First-principles data

Crystal  Space group  Functional  Color coordinate L*  CIELAB a* (+ red, − green)  CIELAB b*  C*
Sc2Ru5GeB2  #127  r²SCAN  69  6  -5  7
BaRh2Ge2  Fddd  r²SCAN  69  3  1  3